- IrPd2Sn4 (space group R-3m, no. 166): r2SCAN meta-GGA unit-cell volume (hexagonal axes, 21 atoms) 440.4 Å³
- CdHgTe2 (space group R3m, no. 160): r2SCAN meta-GGA cell volume V (hexagonal axes, 12 atoms) 425.0 Å³
- AlBNP (space group Pmm2, no. 25): r2SCAN meta-GGA conventional cell volume 44.61 Å³, number of formula units Z 1
- C28H10F8Te4 (space group P21/c, no. 14): HSE06+D3 cell volume (Z = 2) 1286 Å³
- Nb3Ag2 (space group P63/mmc, no. 194): MS0 unit cell volume 200.5 Å³, number of formula units Z 2, volume per atom 20.05 Å³
- BeCuAgGeTe4 (space group I-4): vdW-DF2 volume of the unit cell 492.7 Å³, number of formula units Z 2, volume per atom 30.79 Å³
- Zr3Co2Ni2Sn3 (space group I-4m2): DFT (PBEsol) unit cell volume 344.0 Å³, number of atoms in the cell 20, volume per atom 17.20 Å³
- PtSn4 (space group Ccce, no. 68): r2SCAN meta-GGA conventional cell volume (Z = 4) 478.2 Å³